Computed values

MACE-MPA-0 (machine-learned potential) predicts that Pb4Hf2ZrNbO12 [I4/mmm] has a cell volume (Z = 2) of 574.2 Å³ and a volume per atom of 14.35 Å³.
r2SCAN+U predicts that CrMnLaO6 [P-31c] has a unit cell volume (Z = 2) of 219.6 Å³.
r²SCAN predicts that Pt3Mo [P6_3/mmc] has a volume of the conventional unit cell of 122.0 Å³ and a number of atoms in the cell of 8.
SevenNet-0 (machine-learned potential) predicts that MoGeO4 [Cmmm] (remark: not the ground state; doubtful: it relaxed to a cell whose proportions differ from the given one's by over 8%) has a unit cell volume (Z = 2) of 131.3 Å³.
r2SCAN+rVV10 predicts that BiGa [P4/nmm] has a conventional cell volume of 110.6 Å³ and a number of atoms in the cell of 4.
MACE-MPA-0 (machine-learned potential) predicts that ZnCd3Mg2O6 [C2/m] has a volume of the unit cell (24 atoms) of 280.1 Å³.
GGA-PBE predicts that Al8Fe4Ce [I4/mmm] has a unit cell volume of 385.3 Å³, a number of formula units Z of 2 and a volume per atom of 14.82 Å³.
HSE predicts that ZnTi2O [Cmcm] has a conventional cell volume of 199.6 Å³, a number of formula units Z of 4 and a volume per atom of 12.47 Å³.
r²SCAN gives Cu2PbBaTe4 [Imma] a unit cell volume (Z = 4) of 970.1 Å³ and a volume per atom of 30.31 Å³.
GGA-PBEsol gives HgMg2S3 [Cc] a unit cell volume (24 atoms) of 561.3 Å³.
GGA-PBE gives HgZnCd4Mg2Te8 [Imm2] a cell volume of 1119 Å³ and a number of formula units Z of 2.
HSE gives Co2NbSi2 [I4/mmm] a unit-cell volume of 123.8 Å³ and a number of atoms in the cell of 10.
GGA-PBEsol predicts that Nb4CN3 [Cmmm] has a cell volume of 169.7 Å³, a number of formula units Z of 2 and a volume per atom of 10.61 Å³.
AM05 predicts that MgLi2F4 [Cmmm] has a conventional cell volume (Z = 2) of 151.1 Å³.
r2SCAN-L gives Zr2Si2TeSe [P4mm] a conventional cell volume (6 atoms) of 125.8 Å³.
r²SCAN predicts that In5Ni2Sc4 [P2/m] has a cell volume V (Z = 1) of 223.3 Å³ and a volume per atom of 20.30 Å³.
BEEF-vdW predicts that AgZnSc4Mg4 [Cmmm] has a cell volume V (20 atoms) of 439.6 Å³.
GGA-PBEsol gives AlMo2C [R-3m] a conventional cell volume (hexagonal axes, Z = 3) of 158.7 Å³.
r²SCAN predicts that Pb6STe4Se [Cm] (remark: doubtful: the cells may differ in a second way, such as a distortion that only some of them made, so their differences needn't come from the stated change) has a unit-cell volume of 780.4 Å³, a number of atoms in the cell of 24 and a volume per atom of 32.51 Å³.
GGA-PBE gives SrCd2As2 [P-3m1] a unit cell volume (Z = 1) of 132.7 Å³.
GGA-PBE predicts that ZnHgSeTe [P3m1] has a unit-cell volume of 119.9 Å³ and a number of formula units Z of 1.
PET-OMAD-S (machine-learned potential) gives YSc5N6 [P-3m1] a unit-cell volume of 139.8 Å³, a number of atoms in the cell of 12 and a volume per atom of 11.65 Å³.
r2SCAN+rVV10 gives BiTlS4 [Pcca] a conventional cell volume (Z = 4) of 583.7 Å³ and a volume per atom of 24.32 Å³.
r²SCAN gives SnPdAc [P-6m2] a unit cell volume of 82.89 Å³ and a number of formula units Z of 1.
SCAN predicts that Ba3Bi2TeO9 [P-3c1] has a unit-cell volume (30 atoms) of 493.2 Å³ and a volume per atom of 16.44 Å³.
r2SCAN-L predicts that rock-salt ThS has a unit cell volume (Z = 4) of 187.9 Å³.
LDA predicts that InCuGa2O4 [P-6m2] has a unit cell volume (8 atoms) of 92.70 Å³.
HSE predicts that Hg2GeS4 [I-42m] has a volume of the conventional unit cell of 359.7 Å³ and a number of formula units Z of 2.
GGA-PBEsol predicts that AuRbO2 [Cmcm] has a unit-cell volume of 344.6 Å³ and a number of atoms in the cell of 16.
MACE-MPA-0 (machine-learned potential) gives NbRhNi2 [Pmmn] a conventional cell volume of 106.7 Å³ and a number of formula units Z of 2.
PBE+D2 gives cubic Rb2S a volume of the conventional unit cell of 454.8 Å³ and a number of formula units Z of 4.
r²SCAN predicts that Ta3CdB8 [P6/mmm] (remark: doubtful: it relaxed to a cell whose proportions differ from the given one's by over 8%) has a unit cell volume of 127.1 Å³ and a number of formula units Z of 1.